Computed values

When 4H-tin(IV) sulfide [P6_3mc] is calculated with rev-vdW-DF2, the unit-cell volume (Z = 2) is 138.3 Å³.
When RbLu(CO3)2 [P21/m] is calculated with PBE0, the unit-cell volume (Z = 2) is 281.8 Å³.
We ran PBEsol on InGaSb2 [P3m1] and found that its unit-cell volume is 126.3 Å³, its number of formula units Z is 1 and its volume per atom is 31.58 Å³.
When Zr2Ti3MoC6 [P4/mmm] is calculated with r2SCAN, the unit-cell volume is 134.4 Å³, the number of atoms in the cell is 12 and the volume per atom is 11.20 Å³.
We ran rev-vdW-DF2 on Cd4SSeTe2 [Pm] and found that its unit-cell volume is 204.4 Å³, its number of atoms in the cell is 8 and its volume per atom is 25.55 Å³.
We ran HSE06 on IrB (iridium monoboride) [F-43m] and found that its unit-cell volume (8 atoms) is 101.9 Å³ and its volume per atom is 12.74 Å³.
We ran PBEsol on La6N2O2SeS3 [Cm] and found that its unit-cell volume is 635.0 Å³, its number of formula units Z is 2 and its volume per atom is 22.68 Å³.
When L12 TiPd3 is calculated with PET-OMAD-S (machine-learned potential), the unit-cell volume is 57.83 Å³ and the number of formula units Z is 1.
We ran PBEsol on TaTiP [Pnma] and found that its unit-cell volume (12 atoms) is 174.3 Å³.
We ran MACE-MPA-0 (machine-learned potential) on SnGe6Si [Pm] and found that its unit-cell volume is 194.2 Å³ and its number of atoms in the cell is 8.
When Zn4S3Se [Amm2] is calculated with PET-OMAD-S+D3(BJ) (machine-learned potential), the unit-cell volume is 310.2 Å³, the number of formula units Z is 2 and the volume per atom is 19.39 Å³.
We ran r2SCAN on Rb3AcBi2O6 [P-3m1] and found that its unit-cell volume is 274.7 Å³, its number of formula units Z is 1 and its volume per atom is 22.89 Å³.